Ge by GFN1-xTB (tight binding) => cell volume 195.1 Å³, number of atoms in the cell 8